Simulation summary

* BeRbP (P-6m2), fixed RbBeAs cell: DFT-r2SCAN calculated energy gap 1.42 eV
* spinel Cr2ZnO4, for T = 600 K: r²SCAN+U median MFP of heat-carrying phonons 92 nm, median group velocity vg of the heat carriers 3.7 km s⁻¹, thermal-conductivity-weighted median phonon lifetime 21 ps
* glassy Al42.86O42.86N14.29, native nitrogen interstitial, mean across sites: DFT-r2SCAN (remark: the same calculation in HSE06 failed its lab check in oxides; a learned potential made the glass) E(-/3-) - E_VBM 2.27 eV, E(0/3-) - E_VBM 2.05 eV
* MnGd6Si2S14 (P3): DFT-r2SCAN average volume of gadolinium atoms by Bader partitioning 16.6 Å3, average volume of manganese atoms by Bader partitioning 11.0 Å3, average volume of silicon atoms by Bader partitioning 5.3 Å3, average volume of sulfur atoms by Bader partitioning 26.3 Å3
* Ru2ZrY (P4/mmm): DFT-r2SCAN interband ε2 at 0.5 eV 21, interband ε2 at 0.75 eV 17, interband ε2 at 1 eV 9.3, interband ε2 at 1.25 eV 18, interband ε2 at 1.5 eV 23, interband ε2 at 2 eV 17
* SnAl4O7 (Pmn2_1), native aluminum interstitial: r²SCAN with HSE06 band edges (remark: further charges may be stable) unpaired electron count at charge +3 0.00, unpaired electron count at charge +2 1, unpaired electron count at charge +1 0.00
* AlRh2 (Pnma): DFT-r2SCAN electric field gradient Vzz at Al 1.31 ×10²¹ V/m², (Vxx − Vyy)/Vzz at the Al site 0.25, unsigned quadrupole coupling constant (QCC) of Al 4.63 MHz, highest zero-field quadrupole resonance frequency of the Al nuclei 1.37 MHz
* Mg3Ag2F8 (C2/m): DFT-r2SCAN F a-axis RMS displacement at 298 K 0.124 angstrom, √⟨u_b²⟩ of F at 298 K 0.115 angstrom, u_rms,∥c(F, 298 K) 0.117 angstrom
* HfTi2AlC (P4/mmm): DFT-r2SCAN carbon 2p occupation number per atom 3.4, DOS-weighted average of E − EF over occupied C 2p states -3.86 eV
* NbLaPO (P4/nmm): DFT-r2SCAN interband ε2 at 3 eV 7.9, interband ε2 at 5 eV 11
* ZnNiP2 (P-3m1): DFT-HSE06 calculated energy gap 0.00 eV
* LaInO3 (110) (Pnma) with an In (101) (I4/mmm) overlayer: r²SCAN+rVV10 with HSE06 band edges (remark: this method failed a lab check: a barrier's change between two metals on one substrate) n-type barrier height 1.39 eV, p-type barrier height 2.96 eV
* InCa3P3 (Pnma): DFT-r2SCAN electron effective mass mn* (density of states) 0.56 m0, effective density of states at the conduction band edge at 300 K 1.1e+19 per cm³, ΔE to next CB 0.00 eV, mh* 0.57 m0, m*_DOS,h 0.73 m0, Nv at 300 K 1.6e+19 per cm³
* Al2Ir2NiCoTi2 (P-4m2): DFT-r2SCAN ρλ along the worst axis 14.8 ×10⁻¹⁶ Ω m²
* Ge3N4 (P31c), (10-12) surface: DFT-r2SCAN surface formation energy 2.17 J/m²
* Na2Tl3PuO6 (C2/m): DFT-r2SCAN shortest Pu–O distance 1.97 angstrom, shortest Na–O distance 2.38 angstrom, shortest Tl–O distance 2.59 angstrom
* AlZnZr4N2 (P-6m2): DFT-r2SCAN cell volume per atom 16.3 Å3/atom
* V9Ta4 (R-3m): DFT-r2SCAN shortest V–V bond length 2.37 angstrom, shortest Ta–V distance 2.85 angstrom
* AuHf2B2 (Cmmm): DFT-r2SCAN highest zero-field quadrupole resonance frequency of the Hf nuclei 100 MHz
* CoFe3Nb2 (P6_3/mmc): DFT-r2SCAN ΔEf -0.04 eV per atom
* Cr2Mn3Si3O12 (Ia-3d): r²SCAN+U net magnetization 1.05 μB/atom
* Pb2Sr3Ba3SbGe3 (C2): DFT-PBEsol lowest q = 0 optical phonon frequency ν_opt (minus sign if imaginary) 44.22 1/cm
* crystalline IrRu on an a-ZrO2 substrate, with 4.5 interfacial O atoms per nm²: r²SCAN with HSE06 band edges (remark: a learned potential made the glass; doubtful) p-type barrier height 2.774 eV
* Al3Ga5Te3Se5 (P3m1), external pressure of 1 GPa: GLLB-SC hole conductivity effective mass (directional harmonic mean) 0.303 m0
* Ba3SiO5 (112) (I4/mcm) with a Pt3Te4 (0001) (R-3m) overlayer: r²SCAN+rVV10 with HSE06 band edges (remark: this method failed a lab check: a barrier's change between two metals on one substrate) n-type barrier height 4.37 eV, p-type barrier height 0.57 eV
* NbHfCS (P6_3mc): r²SCAN-L density of states N(E) averaged over approximately EF ± 0.4 eV 0.359 states/eV per atom
* Tl8PaSe6 (R-3): r²SCAN+rVV10 shortest Pa–Se distance 2.88 angstrom, shortest Tl–Se distance 2.96 angstrom
* FeScSi2 (Pbam): DFT-r2SCAN net magnetization 0.00 μB/atom
* TiCrSbO6 (P4_2nm): r²SCAN+U centroid of the Cr-projected phonon DOS 315 1/cm, centroid of the Ti-projected phonon DOS 304 1/cm, centroid of the Sb-projected phonon DOS 237 1/cm, centroid of the O-projected phonon DOS 477 1/cm
* NiAsS (P213), (210) surface, ending in 2 As over 2 Ni: DFT-r2SCAN surface formation energy 0.86 J/m²
* Mo2WSi2C5 (P3m1): DFT (LDA) ΔEf 0.34 eV per atom
* AlInAg2Te4 (I-4): r²SCAN+rVV10 avg. on-site spring constant k of Ag 51 N/m, avg. on-site spring constant k of In 115 N/m, avg. on-site spring constant k of Al 133 N/m, avg. on-site spring constant k of Te 115 N/m